orthorhombic LaYO3 (No. 62) by PET-MAD-S 1.6 (machine-learned potential) => unit-cell volume (20 atoms) 305.3 Å³
K2WBr6 (No. 225) by GGA-PBE => unit-cell volume (Z = 4) 1199 Å³
Cs2OsO2F4 (No. 12) by r²SCAN => unit-cell volume (Z = 2) 338.6 Å³, volume per atom 18.81 Å³
CuAs2Te (No. 12) by r²SCAN => unit-cell volume (Z = 2) 165.8 Å³, volume per atom 20.72 Å³